Simulation summary

## parakeldyshite (Na2ZrSi2O7) in P-1, neutral point defect V_O, O-rich chemical potentials
r2SCAN results
defect formation energy: 5.88 eV

## Ag2In2TeS3 in C2
r²SCAN+rVV10 results
occupied Te 5s band centre relative to the VBM: -10.90 eV
5p-projected electron count per Te site in the occupied bands: 4.5
occupied Te 5p band centre relative to the VBM: -2.27 eV
3p-projected electron count per S site in the occupied bands: 4.8
occupied S 3p band centre relative to the VBM: -3.14 eV

## Zr2Al3 in P4/m
r2SCAN results
density of states at the Fermi level: 0.50 per eV per atom

## Sc2In3 in Fdd2
r2SCAN results
compression modulus: 70 GPa

## PdO2 in Pnnm
r²SCAN+rVV10 results
elongation of the crystal's equilibrium form: 1.33
equilibrium morphology flatness: 1.02
percentage area of the main crystallographic form in the equilibrium habit: 42 %
weighted surface energy γ̄ (Wulff shape): 1.78 J/m^2
nanoparticle formation energy (size 5 nm): -0.354 eV per atom
sphericity of the Wulff shape: 0.91

## C7H5ClN2O2 in P-1
r²SCAN+rVV10 results
modulus of rigidity (G): 5.4 GPa
E: 14.1 GPa
ν: 0.30
density: 1.63 g/cc
bulk modulus: 10.4 GPa
universal anisotropy index (5G_V/GR + KV/KR − 6): 8.4

## Rb3Al2GaBi3H3 in R3
PBEsol results
compression modulus: 24 GPa

## Y4In2CN in P-3m1
r2SCAN results
principal EFG component Vzz at the N site: -0.02 ×10²¹ V/m²

## wurtzite indium(III) nitride in P63mc
HSE06 with spin–orbit coupling results
Seebeck coefficient S of the undoped material at 600 K: -468 μV K⁻¹
Seebeck coefficient S of the undoped material at 900 K: -299 μV K⁻¹

## Ba2YbSbO6 in Fm-3m, at a temperature of 600 K
r2SCAN results
lattice thermal conductivity (kL): 2.7 W m-1 K-1
isotopically pure lattice thermal conductivity: 2.7 W m-1 K-1
lattice thermal conductivity at a grain size of 100 nm: 2.3 W m-1 K-1
phononic thermal diffusivity: 1.0 mm²/s
CV per unit volume: 2.66 MJ/(m³ K)
Cv-weighted anharmonic phonon linewidth as % of frequency: 4.8

## LaSb5O12 in R-3m, Cl on O's site, site 18h at 0.13 0.87 0.72, in the growth that favours it most
r²SCAN with HSE06 band edges results
formation energy at the VBM for charge state +1: -0.71 eV
formation energy at the VBM for charge state 0: 2.92 eV
formation energy at the VBM for charge state -1: 6.19 eV

## W7Ag in Cmmm
EAM (force field) results
remark: doubtful: the cell is unstable against strain in DFT
compression modulus: 261 GPa

## TaNb6Zn in Amm2
r2SCAN results
ωp: 5.25 eV
root-mean-square Fermi velocity: 4.07 ×10⁵ m/s
ρλ: 8.31 ×10⁻¹⁶ Ω m²
minimum plasma energy ħω_p: 4.79 eV
maximum plasma energy ħω_p: 6.05 eV
best-axis ρλ: 5.91 ×10⁻¹⁶ Ω m²

## MnPdAu4 in C2/m
r2SCAN results
absolute value of the nuclear quadrupole coupling constant of palladium: 98.7 MHz
highest Pd NQR frequency: 29.1 MHz

## TiMo2Sb in P42/mmc
SevenNet-0 (machine-learned potential) results
lowest zone-center optical phonon frequency (negative if imaginary): 81.46 1/cm

## SrAu2Ga2 in P4/nmm
r2SCAN results
modulus of rigidity (G): 24.0 GPa
E: 65.2 GPa
ν: 0.36
density: 9.65 g/cc
bulk modulus: 77.1 GPa
universal anisotropy index (5G_V/GR + KV/KR − 6): 0.77

## CaGa2O4 (calcium gallate) in Pna21
r²SCAN shifted to the HSE06 gap results
direct-transition absorption onset at α = 1 × 10⁴ cm⁻¹: 4.89 eV
calculated absorption onset relative to the band gap: 0.02 eV
direct-transition absorption onset at α = 10 × 10⁴ cm⁻¹: 5.49 eV
direct absorption coefficient at 589 nm: 0.00 per μm
ideal PCE at 0.5 μm absorber thickness (direct transitions only): 0.0 %

## BaCd18Zn17Se36 in Fmm2
HSEsol results
calculated lowest direct bandgap: 1.78 eV
density: 5.54 g/cc
E_hull (compound itself excluded from the hull): 32 meV/atom

## SrCa2Au in P4mm, neutral point defect Sr_Ca (next to 4 Au, 8 Ca and 1 Sr), 32-atom host supercell
rMS-RPBEl results
electronic density of states near the Fermi level (within about 0.4 eV): 0.830 states/eV per atom

## PtSi3P2 in P1
r2SCAN results
maximum thickness-shear electromechanical coupling coefficient k²: 0.2 %
largest thin-film piezoelectric coefficient e31,f: 0.20 C/m2
energy harvesting figure of merit in the optimum orientation: 0.2 GPa

## SrIrZn3 in C2/m
r2SCAN results
cell volume per atom: 19.6 Å³ per atom

## SrPd2Sb in Pnma
r2SCAN results
ωp: 2.53 eV
root-mean-square Fermi velocity: 4.09 ×10⁵ m/s
ρλ: 34.1 ×10⁻¹⁶ Ω m²
minimum plasma energy ħω_p: 2.07 eV
maximum plasma energy ħω_p: 3.12 eV
best-axis ρλ: 24.6 ×10⁻¹⁶ Ω m²

## Ru2PtCuAl2 in C2
PBEsol results
remark: without LO-TO splitting
highest Γ-point phonon frequency: 350 1/cm

## CaPtGe2 in Immm
r2SCAN results
average interband ε₂ between 800 and 2500 nm: 25